{"compound": "Ni2PtGeO6", "space_group": "R3", "system": "temperature: 300", "method": "Boltzmann equation in r2SCAN+U", "mean width of the phonons, as a share of their frequency, at 300 K by the Boltzmann equation in r2SCAN+U [%]": 1.05, "share of the lattice thermal conductivity that is tunnelling between modes at 300 K by the Boltzmann equation in r2SCAN+U [%]": 1.06}